Computed values

BaBON (P2₁/c) by DD-RSH-CAM → calculated electronic band gap from the dielectric-dependent range-separated hybrid DD-RSH-CAM 5.24 eV